DFT results

formula & symmetry & case & method & remark & result \\
\hline
CdPbAsP & Cc & (010) surface, 4.3 Å film & r²SCAN & - & nearest-neighbor distance averaged over all atoms 2.549 Å; z$_{max}$ − z$_{min}$ of the slab's atomic positions 2.811 Å; shortest nearest-neighbor distance 2.515 Å \\
Fe$_5$Ge$_2$ & Ibam & - & GGA-PBEsol & - & longest Fe–X distance (X = first-shell neighbor) 2.852 Å \\
BaCu & P63/mmc & - & r²SCAN & - & electrical resistivity along the a axis at 300 K 32 μΩ cm; c-axis resistivity at 300 K 33 μΩ cm \\
Ba$_2$ZnTe$_2$F$_2$ & P-4m2 & - & r²SCAN+rVV10 and r²SCAN & signs depend on the cell's orientation & piezoelectric stress coefficient e$_{15}$ 0.04 C m⁻²; piezoelectric stress coefficient e$_{31}$ -0.07 C m⁻² \\
La$_2$MgNi$_2$ & Immm & - & r²SCAN & - & unscreened Drude plasma frequency ħω_p 3.24 eV; minimum Drude plasma frequency over polarization directions 2.89 eV; lowest bulk plasmon energy 11.61 eV; −ε$_1$/ε$_2$ at 633 nm 0.17; fraction of incident sunlight absorbed by an opaque specimen 39 %; visible light transmittance of a 10 nm film 23 % \\
Y$_2$MgCu & Cmcm & - & r²SCAN & - & shortest Mg–Cu bond length 2.73 Å; shortest Y–Cu bond length 2.91 Å \\
Cs$_3$Er$_2$YS$_6$ & C2/m & - & r²SCAN+rVV10 & - & V/N 28.2 Å3/atom \\
BeCdGe$_2$P$_4$ & I-4 & - & derived from AMSET without the carriers' screening of phonons (r²SCAN's bands fitted to HSE06's, with spin-orbit coupling), and from the phonons' Boltzmann equation (r²SCAN) & - & peak p-type ZT at 600 K with the lattice thermal conductivity scaled from 300 K 0.222 \\
Mg$_2$OSe & Pmmn & native oxygen interstitial & HSE & further charges may be stable & (0/2-) charge transition level above the VBM 2.29 eV; (0/2-) charge transition level below the CBM 1.28 eV \\
RbGdPdO$_3$ & C2/m & - & HSE & - & computed band-gap energy 2.34 eV \\
4H-barium rhodate & - & - & r²SCAN & - & Δa/a$_0$ in percent at a ΔV/V$_0$ of 1% 0.36; percent c-axis strain at 1% volumetric strain 0.28 \\
Sn (100)/SrF$_2$ (111) (fluorite structure) & - & - & r²SCAN+rVV10 & this method failed a lab check: a work of adhesion's change between two substrates & separation work 0.310 J/m²; W$_{adh}$ (upper limit 2 × metal surface energy) 0.305 J/m²; wetting angle 119 ° \\